Compound & Space group & Case & Method & Work function [eV] \\
\hline
FeCoNi2 & P-3m1 & (10-10) surface, 8.5 Å film & HISS & 4.3 \\